Calculated properties

We ran r²SCAN+rVV10 on AuAgY$_{2}$Se$_{4}$ (P-6m2) and found that its conventional cell volume (Z = 1) is 238.9 Å³.
When TaO2F (P-6m2) is calculated with r2SCAN meta-GGA, the cell volume V is 195.6 Å³ and the number of atoms in the cell is 12.
When CoS$_{2}$Cl$_{2}$ (C2/m) is calculated with r2SCAN meta-GGA, the unit cell volume is 417.0 Å³, the number of atoms in the cell is 20 and the volume per atom is 20.85 Å³.
When Cd4AsSe2I (Fmm2) is calculated with DFT (PBEsol), the cell volume V (Z = 4) is 965.0 Å³.
When Sn$_{4}$Cu$_{2}$VZr (P4mm) is calculated with DFT (PBEsol), the volume of the conventional unit cell (8 atoms) is 147.7 Å³.
When HfTi3Se8 (C2/m) is calculated with r2SCAN meta-GGA, the unit-cell volume is 545.8 Å³, the number of formula units Z is 2 and the volume per atom is 22.74 Å³.
When LaAg2Al2 (I4/mmm) is calculated with r2SCAN meta-GGA, the volume of the conventional unit cell is 215.1 Å³ and the number of formula units Z is 2.
We ran PET-MAD-S 1.6 (machine-learned potential) on NaLi3Po4Se4S4 (C222) and found that its unit-cell volume is 772.0 Å³, its number of formula units Z is 2 and its volume per atom is 24.12 Å³.
When SnAg$_{2}$BeS$_{4}$ (I-4) is calculated with optB88-vdW, the cell volume V (16 atoms) is 343.9 Å³ and the volume per atom is 21.49 Å³.
When TiRb$_{3}$Cl$_{6}$ (C2/c) is calculated with r²SCAN+U+rVV10, the volume of the conventional unit cell is 2306 Å³ and the number of atoms in the cell is 80.
When LaSe$_{2}$H$_{2}$Cl (P2$_{1}$/m) is calculated with r2SCAN meta-GGA, the unit cell volume (Z = 2) is 259.4 Å³ and the volume per atom is 21.62 Å³.
When LiNbO$_{3}$ (lithium niobate) (Amm2) is calculated with DFT (PBEsol), the unit cell volume is 122.7 Å³ and the number of atoms in the cell is 10.
When Pd2Bi2Sb (R3m) is calculated with r2SCAN meta-GGA, the unit cell volume (hexagonal axes) is 372.8 Å³ and the number of formula units Z is 3.
When α-magnesium sulfate is calculated with MACE-MPA-0 (machine-learned potential), the conventional cell volume is 275.6 Å³ and the number of formula units Z is 4.
We ran OFR2 on rock-salt ZrC (Fm-3m) and found that its unit cell volume (Z = 4) is 103.8 Å³ and its volume per atom is 12.98 Å³.
When Pd$_{2}$PTe$_{2}$ (P6$_{3}$/mmc) is calculated with r²SCAN+rVV10, the cell volume (10 atoms) is 207.7 Å³ and the volume per atom is 20.77 Å³.